Formula; Space group; Theory; Remark; Total magnetic moment per formula unit [μ_B]
orthorhombic TiAtCl₂; Amm2; r2SCAN+U+rVV10; -; 0.00
orthorhombic Tm₂AuSi₃; Imm2; DFT-r2SCAN; 4f moments left out; 0.00
cubic Sr₂FeNbO₆ (strontium iron niobate); Fm3̄m; DFT (LDA); other calculations of this phase find no net moment; 4.26
tetragonal Ta₅Se₂; I4/mmm; optB86b-vdW; -; 0.00